formula; space group; method; mean bond length at the Sn site for 14-fold coordination [Å]; mean bond length at the Si site for 14-fold coordination [Å]
Mg8Pd2Ag4SnSi; C2/m, No. 12; DFT-PBEsol; 3.102; 3.052